Simulation summary

We ran r2SCAN+rVV10 on tetragonal CuPd2Sn in #123 and found that its average volume per atom is 15.2 Å³ per atom.

We ran r2SCAN+rVV10 on monoclinic BeCl4NaRb in #11 and found that its Rb 4p orbital occupancy per atom is 6.0, its centroid of the occupied Rb 4p PDOS (E_VBM = 0) is -8.57 eV, its Cl 3p orbital occupancy per atom is 5.5 and its centroid of the occupied Cl 3p PDOS (E_VBM = 0) is -1.32 eV.

We ran r2SCAN meta-GGA on tetragonal CoGa2Hf in #107 and found that its DOS at EF with SOC is 0.41 per eV per atom.

We ran r2SCAN+rVV10 on tetragonal Br7InMg2Rb2 in #139 and found that its in-plane (ab) electron effective mass is 0.37 mₑ and its electron effective mass along the c axis is 1.6 mₑ.

We ran r2SCAN meta-GGA on trigonal Hf2O in #164 and found that its theoretical density is 13.62 g/cm³, its mean nearest-neighbour (NN) spacing is 2.299 Å, its lattice parameter a is 3.197 Å, its unit cell dimension c is 5.136 Å and its mean distance d_avg of the 3 nearest atoms from the Hf site is 2.299 Å.

We ran r2SCAN+rVV10 on tetragonal Au2S2Sr in #141 and found that its E_hull is 6 meV per atom, its atomisation energy per atom is 4.17 eV atom⁻¹, its theoretical density is 7.64 g/cm³ and its formation enthalpy with spin-orbit coupling is -1.009 eV atom⁻¹.

When the ThCr2Si2-type Ir2LaSi2 (001) surface (outermost layer La, subsurface Si) is calculated with r2SCAN meta-GGA, the E_vac − EF is 2.42 eV.

We ran r2SCAN meta-GGA on tetragonal La3N6V2 in #139 and found that its theoretical density is 6.58 g/cm³, its signed distance to the hull of all other phases (positive above) is -140 meV per atom, its atomisation energy per atom is 6.07 eV atom⁻¹ and its density of states at the Fermi energy is 0.25 per eV per atom.

When Sn(100)/SnO2(100) is calculated with r2SCAN+rVV10 (remark: this method failed a lab check: a work of adhesion's change between two substrates), the ideal work of separation (W_sep) is 0.79 J m-2, the Wad (capped at 2γ_metal) is 0.79 J m-2 and the wetting angle is 71 degrees.

When hexagonal BaSn3 in #194 is calculated with r2SCAN meta-GGA, the r2SCAN superconducting gap anisotropy on the Fermi surface is 51 %, the r2SCAN superconducting coherence length in the clean limit is 267 nm, the London magnetic penetration depth of the defect-free crystal is 50 nm, the r2SCAN product λ⟨ω²⟩ of EPC constant and mean square phonon frequency is 58 meV² and the logarithmic average phonon frequency ω_log in r2SCAN is 7.1 meV.

We ran r2SCAN meta-GGA on orthorhombic ordered Hf0.5Zr0.5Ni in #38 and found that its formation enthalpy is -0.48 eV atom⁻¹.

When a gallium substitutional on titanium (Ga_Ti) in titanium dioxide(B) (4i site at (0.19, 0, 0.78)) is calculated with HSE06 hybrid DFT, the transition level ε(0/−) measured from the VBM is 1.14 eV and the transition level ε(0/−) measured down from the CBM is 3.24 eV.

When tetragonal In3Zr in #139 is calculated with PET-MAD-S 1.6 (machine-learned potential) (remark: without LO-TO splitting), the highest phonon wavenumber at q = 0 (without LO–TO splitting) is 185 cm⁻¹.

When Cs2SnBr4Cl2 in C2/m is calculated with r2SCAN+rVV10, the hole effective mass along the b axis is 0.66 mₑ and the hole eff. mass (6° from c) is 17 mₑ.

We ran r2SCAN with HSE06 band edges on O on N's site in pyrite-type GeN2 in Pa-3 and found that its zero-phonon line (ZPL) for electron capture at q = 0 is 2.52 eV, its reorganisation energy λ for electron capture by a centre of charge 0 is 1.06 eV, its mean phonon energy ħω for electron capture at q = 0 is 72 meV, its lower bound on the Huang–Rhys factor S for electron capture in charge state 0 is 14.7, its classical NMP barrier (e⁻ capture, initial charge state 0) is 0.51 eV and its PL peak position for radiative electron capture by the 0 charge state is 1.47 eV.

We ran r2SCAN meta-GGA on monoclinic Ag2IrO4 in #12 and found that its theoretical density is 8.80 g/cm³, its signed distance to the hull of all other phases (positive above) is 2 meV per atom, its atomisation energy per atom is 3.96 eV atom⁻¹ and its density of states at the Fermi energy is 0.44 per eV per atom.

When amorphous Si-N (36 at.% N, balance Si, mass density 2.818 g cm⁻³) is calculated with r2SCAN+rVV10 (remark: a learned potential made the glass), the P is 2.4 GPa.

We ran r2SCAN meta-GGA on SrNiS2 in P4/nmm and found that its Bader volume averaged over Sr sites is 18.6 Å^3, its Bader volume averaged over Ni sites is 11.2 Å^3 and its Bader volume averaged over S sites is 25.7 Å^3.

When InGaAsSb in Pmm2 (-4.5% uniaxial strain along [100]) is calculated with MACE-MPA-0+D3(BJ) (machine-learned potential), the lowest optical phonon frequency at Γ (imaginary shown as negative) is 30.56 cm⁻¹.

When NaTlO2 in R-3m is calculated with r2SCAN meta-GGA, the magnetic moment per atom is 0.00 μ_B/atom.

When monoclinic Cl4CuO12Pb5Se4 in #15 is calculated with r2SCAN meta-GGA, the electron density-of-states effective mass is 11 mₑ, the 300 K effective density of conduction-band states NC is 8.8e+20 cm⁻³, the energy distance to the next-lowest conduction band with the same spin orientation is 0.00 eV, the effective mass (holes) is 16 mₑ, the m*_DOS,h is 9.3 mₑ and the effective DOS Nv (T = 300 K) is 7.1e+20 cm⁻³.

We ran PBEsol+SOC on A15 Mo3Pt in Pm-3n and found that its intraband plasma frequency Ωp is 4.6 eV, its rms Fermi velocity √⟨v_F²⟩ is 0.35 ×10⁶ m/s, its logarithmic average phonon frequency ω_log is 12 meV, its λ-weighted rms phonon frequency √⟨ω²⟩ is 16 meV, its Eliashberg function moment 2∫ω α²F(ω) dω is 270 meV² and its λ-weighted median phonon energy is 12 meV.

When cinnabar (mercury sulfide) in #154 (+3% biaxial strain in (0001), no Poisson relaxation) is calculated with PET-OMAD-S+D3(BJ) (machine-learned potential), the lowest optical phonon frequency at Γ (imaginary shown as negative) is 33.07 cm⁻¹.

We ran SCAN0 on La3AsS3 in P21/m and found that its calculated lowest direct bandgap is 1.702 eV.